Simulation summary

Calculations on Nb2In4C5 (R-3m) with r²SCAN yield an average volume per atom of 14.6 Å³ per atom. Calculations on pyrite FeS2 (Pa-3) with HSE06+D3 yield a bulk modulus B0 of 150 GPa. When it is measured, the bulk modulus is 143 GPa (pyrite, 298 K, DAC XRD compression).